Simulation summary

| Formula | Space group | Method | Result |
|---|---|---|---|
| InGa5Sb3BiAs2 | #6 | PBEsol | volume of the unit cell (12 atoms) 334.7 Å³; volume per atom 27.89 Å³ |
| IrF3 | #167 | PBEsol | volume of the unit cell (hexagonal axes) 290.2 Å³; number of formula units Z 6 |
| NaAg2NbTe4 | #42 | PBEsol | volume of the unit cell (32 atoms) 1051 Å³ |
| YFeIr | #74 | r2SCAN | volume of the unit cell (Z = 4) 207.8 Å³ |
| GePbCSn | #160 | rev-vdW-DF2 | volume of the unit cell (hexagonal axes) 290.8 Å³; number of formula units Z 3; volume per atom 24.23 Å³ |
| Mg5ZnO6 | #155 | rigid-ion Morse (force field) | volume of the unit cell (hexagonal axes) 403.4 Å³; number of formula units Z 3; volume per atom 11.21 Å³ |
| Ti3PtZn2 | P4mm | HSE06 | volume of the unit cell (Z = 1) 93.40 Å³ |
| 4H-ZnS | - | Stillinger-Weber (force field) | volume of the unit cell (Z = 4) 157.9 Å³ |
| InAlO3 | #155 | PBEsol | volume of the unit cell (hexagonal axes) 322.6 Å³; number of formula units Z 6; volume per atom 10.75 Å³ |
| SrScPt2Ga2 | #164 | PBEsol | volume of the unit cell (Z = 1) 121.0 Å³ |
| K2Mn5Cl12 | #12 | r²SCAN+U+rVV10 | volume of the unit cell (38 atoms) 911.6 Å³ |
| Ni2GeSb | #187 | HSE06 | volume of the unit cell 61.36 Å³; number of atoms in the cell 4 |
| CClN | I4mm | rVV10 | volume of the unit cell 135.0 Å³; number of formula units Z 2; volume per atom 22.49 Å³ |
| 2H-CuAlO2 | #194 | HSE06 | volume of the unit cell 79.68 Å³; number of atoms in the cell 8 |
| LaAg2Pt3 | #65 | PBEsol | volume of the unit cell 228.5 Å³; number of atoms in the cell 12 |
| Ta3Sn | #65 | LDA | volume of the unit cell (Z = 2) 142.3 Å³ |
| AlB2-type HfB2 | - | r²SCAN-L | volume of the unit cell 29.65 Å³; number of atoms in the cell 3 |
| Li3SrTaO5 | P-1 | r2SCAN | volume of the unit cell (Z = 2) 253.2 Å³; volume per atom 12.66 Å³ |
| TaNbRu6 | #123 | r2SCAN | volume of the unit cell 116.0 Å³; number of formula units Z 1 |
| HfTiV2Mo8 | #25 | PBEsol | volume of the unit cell 196.4 Å³; number of formula units Z 1; volume per atom 16.36 Å³ |
| Zn5SeS4 | #119 | HSE06 | volume of the unit cell (20 atoms) 411.8 Å³ |
| WPd8 | #139 | SevenNet-0 (machine-learned potential) | volume of the unit cell (Z = 2) 277.9 Å³ |
| Sc3MgAg2 | #123 | PBEsol | volume of the unit cell 122.5 Å³; number of formula units Z 1 |
| SnGeO4 | #47 | SevenNet-0 (machine-learned potential) | volume of the unit cell 134.9 Å³; number of formula units Z 2 |